| compound | symmetry | case | functional | remark | result |
|---|---|---|---|---|---|
| Y5ON4 | Immm | - | r²SCAN | - | daylight through a 10 nm film 94 %; width of hyperbolic range 0.00 eV; mean interband ε2 from 800 to 2500 nm 2.8 |
| triclinic InAl9Sb10 | P1 | neutral antimony vacancy defect (site 3 of 10), 40-atom cell | AM05 | - | calculated gap between filled and empty levels 0.000 eV |
| NaRuOBr4 | C2/m | - | r²SCAN+rVV10 | - | barrier to sliding 4.92 meV/Å²; barrier to sliding, at the harder gap if there are two 4.92 meV/Å² |
| Na5HCl4 | I4/mmm | neutral F interstitial, 30-atom cell, from the pure elements | GGA-PBEsol | - | formation energy -0.60 eV |
| orthorhombic BaCaMgP2 | Cmc2_1 | at 300 K | r²SCAN+rVV10 | - | median free path (heat carriers) 35 nm; median speed (heat carriers) 2.5 km/s; median lifetime (heat carriers) 13 ps |
| cubic ThBi | Fm-3m | - | r²SCAN | - | formation energy -0.74 eV/atom |
| AgAlTeS | Cc | - | HSE | - | calculated band gap 2.43 eV |
| weberite-type La3TaO7 | Cmcm | La 3d core level, reference: fcc lanthanum, in space group 225 | r²SCAN | - | initial state part of the shift -3.66 eV |
| rhombohedral YCuF6 | R-3 | - | HSE | - | electronic permittivity 2.58; refractive index 1.61; birefringence 0.035; reflectance below the gap 0.054; electronic polarisability 9.07 Å³ per formula unit |
| orthorhombic Nb2WSi6 | C222 | - | r²SCAN | - | unscreened plasma energy of free electrons 2.82 eV; least unscreened plasma energy over polarisations 2.24 eV; lowest plasmon 21.05 eV; sunlight absorbed by an opaque piece 51 %; daylight through a 10 nm film 16 %; width of hyperbolic range 0.00 eV |
| monoclinic Ba6Ge2Br3Cl | C2/m | - | HSE | - | calculated band gap 0.11 eV |
| monoclinic AcPO4 | P2_1/c | - | r²SCAN | - | energy above hull 0.0 meV/atom; cohesive energy 6.38 eV/atom; density 6.45 g/cm³; formation energy with spin-orbit coupling -3.329 eV/atom |
| rhombohedral CaPbLa2O6 | R3 | - | r²SCAN | - | electron mass (in the ab plane) 1.0 m_e; electron mass (along c) 0.73 m_e |
| tetragonal CaMnNiAs2 | I-4m2 | - | r²SCAN | - | interband ε2 (0.5 eV) 42; interband ε2 (0.75 eV) 25; interband ε2 (1 eV) 18; interband ε2 (1.25 eV) 15; interband ε2 (1.5 eV) 12; interband ε2 (2 eV) 11 |
| zircon (ZrSiO4) | - | nitrogen substituting for oxygen complexed with nitrogen substituting for oxygen | HSE | N_O–N_O(+4) may not be converged; the host may rearrange around N_O–N_O(+3); the host may rearrange around N_O–N_O(+4) | transition level above valence band (+4/+3) 0.74 eV; transition level below conduction band (+4/+3) 5.71 eV |
| CsHoZnTe3 | Cmcm | - | r²SCAN+rVV10 | - | elastic constant (C11) 56.8 GPa; elastic constant (C12) 13.7 GPa; elastic constant (C13) 9.0 GPa; elastic constant (C22) 28.8 GPa; elastic constant (C23) 10.9 GPa; elastic constant (C33) 70.5 GPa |